DFT results

According to DFT-r2SCAN, CaZnSi (P63/mmc) has an Im ε_inter at ħω = 3 eV of 9.3 and an Im ε_inter at ħω = 5 eV of 7.8.
At the DFT-PBEsol level, ordered Hf0.5Zr0.25Ti0.25O2 (C2/m) (+1% biaxial strain parallel to (001)) shows a hole effective mass (harmonic mean over directions) of 2.147 mₑ, an E(ε) − E(0) of 2.036 meV per atom and a mean in-plane stress (negative in compression) of 2.967 GPa.